Task: estimate the r2SCAN result for Na2SrSnS4 (R3c).
Answer: volume of the unit cell (hexagonal axes, 144 atoms) 3542 Å³